DFT results

Crystal	Symmetry	Case	Method	Result
BaPb3O4	I4mm	+1.5% axial strain along [100] at fixed cross-section	DFT-PBEsol	energy relative to the unstrained cell 1.620 meV/atom; uniaxial stress, positive in tension 1.673 GPa
Mn2RuC6As6	P-31m	-	hybrid DFT (HSE06)	shear modulus (Hill average) 5.72 GPa; Young's modulus (Hill average) 15.75 GPa; elastic constant C11 37.72 GPa; elastic constant C12 20.61 GPa; elastic constant C13 14.82 GPa; elastic constant C33 23.24 GPa
TlCl2	I41/a	(001) surface, ending in Cl over Tl, from the bulk band edges	hybrid DFT (HSE06)	surface electron affinity 4.95 eV
(11-20) copper chromium disulfide surface	R3m	CuCrS2-terminated, with CuCrS2 beneath, from the bulk band edges	hybrid DFT (HSE06)	surface electron affinity 4.27 eV